crystal & symmetry & method & Weyl node separation (nodes closest to E_F, HSE06) [Å⁻¹] & log₁₀ of the HSE06 free-electron density n (cm⁻³) at 300 K \\
\hline
orthorhombic ThOs2P2 (thorium osmium phosphide) & Pnma & HSE06 with spin-orbit coupling & 0.00 & 14.6 \\